* ordered Bi2Te1.5Se1.5 (space group #160): r2SCAN + spin-orbit coupling (remark: The undoped crystal's own electrons and holes change the coefficient by 10 μV/K or more up to 10¹⁹ per cm³ at 300 K, up to 10²⁰ at 600 K and up to 10²⁰ at 900 K, and the second set's often at heavier doping and lower temperature too. Those values hang on the gap, and on giving electrons and holes the same relaxation time. r2SCAN usually makes a gap too narrow. HSE06 gives these bands a gap of 0.17 eV) relaxation-time-normalized electrical conductivity of the undoped crystal at 600 K 1.2 ×10¹⁸ per Ω m s, relaxation-time-normalized electrical conductivity of the undoped crystal at 900 K 2.8 ×10¹⁸ per Ω m s
* hexagonal LaZn5(10-10) deposited on tetragonal BaTiO3(110): r2SCAN+rVV10 with HSE06 band edges (remark: this method failed a lab check: a barrier's change between two metals on one substrate) electron Schottky barrier 0.0585 eV, hole Schottky barrier 3.23 eV
* Ti5GeSb2 (space group #15): r2SCAN+SOC N(E) within ~0.4 eV of EF 0.798 states/eV per atom
* YPS4 (space group #2): r2SCAN+rVV10 energy cost of exfoliation per unit area (ΔE_exf) 14.3 meV/Å^2, E_exfoliation 49 meV per atom, ionisation energy of the monolayer 6.86 eV, single-layer electron affinity 4.24 eV
* CdCuO2 (space group #122): MACE-MPA-0 (machine-learned potential) lowest zone-centre optic mode frequency (negative when imaginary) 78.08 cm^-1
* PrNi9Si2 (space group #141): r²SCAN worst-axis resistivity scaling figure of merit ρ0 × λ 25.3 ×10⁻¹⁶ Ω m²
* Cs2Au2P2S6 (space group #12): r2SCAN + spin-orbit coupling spin-orbit-induced spin splitting in the valence band 0.00 meV, linear spin-splitting coefficient for holes 0.00 eV Å, CB spin splitting 0.00 meV, spin-splitting coefficient αCB 0.00 eV Å
* Sn3As2Te2S4 (space group R-3m): r2SCAN + spin-orbit coupling (remark: The undoped crystal's own electrons and holes change the coefficient by 10 μV/K or more up to 10¹⁸ per cm³ at 300 K, up to 10¹⁹ at 600 K and up to 10²⁰ at 900 K, and the second set's often at heavier doping and lower temperature too. Those values hang on the gap, and on giving electrons and holes the same relaxation time. r2SCAN usually makes a gap too narrow. HSE06 gives these bands a gap of 0.18 eV) carrier concentration n = p in the undoped material at 300 K 1.1e+18 per cm³, carrier concentration n = p in the undoped material at 600 K 1.1e+19 per cm³, carrier concentration n = p in the undoped material at 900 K 3.8e+19 per cm³